Computed values

* Ba3OSeS [P21/m]: r2SCAN+rVV10 m_h* (∥ b) 0.65 m_0, hole band mass in a direction inclined at 4° to [100] 1.6 m_0, hole mass 4° off the ab-plane normal 9.9 m_0
* Ni3InSn2 [P6/mmm]: r2SCAN bulk modulus 125 GPa
* Ba5SrO6 (barium strontium oxide) [C2/m, #12], electron carriers: HSE06+SOC 300 K Seebeck coefficient when doped to 1e+18 carriers per cubic centimeter -514 uV/K, 300 K Seebeck coefficient when doped to 1e+19 carriers per cubic centimeter -318 uV/K, 300 K Seebeck coefficient when doped to 1e+20 carriers per cubic centimeter -139 uV/K, 300 K Seebeck coefficient when doped to 1e+21 carriers per cubic centimeter -33 uV/K
* LiMgPSe4 [I-4, #82]: HSE06 calculated minimum direct energy gap 3.01 eV, calculated band gap with SOC 2.65 eV
* RbCuHgF6 [Imma]: HSE06 calculated minimum direct energy gap 2.87 eV, calculated band gap with SOC 2.77 eV
* TcCoAl [I4mm]: r2SCAN volumetric mass density 8.04 g/cm3, decomposition energy ΔE_d (compound minus competing phases) 169 meV atom⁻¹, atomization energy per atom 5.10 eV per atom, electronic DOS g(E_F) 0.55 per eV per atom
* Cu5Sn2Te7 [C2]: r2SCAN middle principal plasma frequency normalised by the highest 1, α_sol (flat surface) 66 %, daylight transmittance at a film thickness of 200 nm 0.00 %, plasmonic quality factor −ε_1/ε_2 at 555 nm 0.00, spectral reflectance at 555 nm 28 %, polarization-dependent reflectance difference (555 nm) 0 points
* MnZrSe3 (manganese zirconium selenide) [C2/m, #12]: r2SCAN+SOC magnetic anisotropy constant K 0.13 MJ/m³, magnetic anisotropy energy (MAE) 0.098 meV per magnetic atom
* Mg(VO)2(PO4)2 [P21/c]: r2SCAN+U VB1–VB2 splitting in the spin channel of the VBM 0.00 eV
* TiZn16 intermetallic [Cmcm, #63]: r2SCAN CIE L* 86, CIELAB a* 1, CIELAB b* -2, chroma C* 2
* β-hafnium molybdate [C2/c, #15], hole-type charge carriers: HSE06+SOC 900 K Seebeck coefficient when doped to 1e+18 carriers per cubic centimeter 845 uV/K, 900 K Seebeck coefficient when doped to 1e+19 carriers per cubic centimeter 647 uV/K, 900 K Seebeck coefficient when doped to 1e+20 carriers per cubic centimeter 448 uV/K, 900 K Seebeck coefficient when doped to 1e+21 carriers per cubic centimeter 251 uV/K
* CoPtNi2Si4 [Amm2], Amm2 order with 60% unlike pairs: HSE06 (remark: doubtful: it includes the strain energy of another functional's geometry) E_f -0.3 eV per atom
* CaAs2O6 [P-31m], Cl on O's site: r2SCAN with HSE06 band edges (+/0) charge transition level above the VBM 4.50 eV, (+/0) charge transition level below the CBM 1.21 eV, (0/-) charge transition level above the VBM 4.63 eV, (0/-) charge transition level below the CBM 1.08 eV
* C20H16Cl4Cu4N4 [P-1, #2]: DD-RSH-CAM calculated E_g^dir 4.724 eV
* LaY2AlO (lanthanum yttrium aluminum oxide) [P4/mmm, #123]: r2SCAN Drude plasma energy ħΩ_p 3.95 eV, r.m.s. Fermi speed 4.79 ×10⁵ m/s, ρλ 15.2 ×10⁻¹⁶ Ω m²
* monoclinic Ta2Te3(20-1)/cubic HfO2(110): r2SCAN+rVV10 with HSE06 band edges (remark: this method failed a lab check: a barrier's change between two metals on one substrate) electron Schottky barrier 3.73 eV, hole Schottky barrier 1.70 eV
* Ba6PtS5 [C2/m], holes: r2SCAN+SOC (remark: The holes are so heavy that they may hop rather than move in bands, which the calculation assumes) 600 K Seebeck coefficient when doped to 1e+18 carriers per cubic centimeter 792 uV/K, 600 K Seebeck coefficient when doped to 1e+19 carriers per cubic centimeter 593 uV/K, 600 K Seebeck coefficient when doped to 1e+20 carriers per cubic centimeter 394 uV/K, 600 K Seebeck coefficient when doped to 1e+21 carriers per cubic centimeter 194 uV/K
* La2Rh4GeSi3 [P-4m2, #115]: r2SCAN Bader partial charge averaged over La sites 1.59 e, Bader partial charge averaged over Rh sites -1.04 e, Bader partial charge averaged over Ge sites 0.06 e, Bader partial charge averaged over Si sites 0.30 e
* Sc3VC3 (scandium vanadium carbide) [Cmcm, #63]: r2SCAN bulk modulus 141 GPa
* PtCo8 [I4/mmm]: r2SCAN cell volume per atom 11 Å3/atom
* orthorhombic zinc monoarsenide: r2SCAN shifted to the HSE06 gap calculated absorption edge offset above E_g 0.50 eV, direct absorption onset at α = 10 μm⁻¹ 1.87 eV, α_direct at λ = 589 nm 14 per μm, ideal solar cell efficiency for a 0.5 μm thick absorber with direct absorption only 18.2 %
* ScNb2CN2 [P-3m1, #164]: r2SCAN modulus of elasticity in shear 182 GPa, elastic modulus 447 GPa
* RbCaH2F [P4/mmm, #123], under uniaxial strain of +0.8% in the [100] direction: PET-MAD-S 1.6+D3(BJ) (machine-learned potential) cell volume per atom 18 Å3/atom
* Na8Fe2O7 (sodium iron oxide) [P2_1/c, #14]: r2SCAN+U largest sphere-integrated spin magnetic moment 3.71 Bohr magnetons, energy difference E_non-AM − E_AM between the most stable non-altermagnetic and altermagnetic orders -1.0 meV per magnetic atom